First-principles data

With DFT (r2SCAN), we obtain for Ni₄Pd₄Cu (space group I4/mmm) a volume of the unit cell of 229.3 Å³ and a number of atoms in the cell of 18.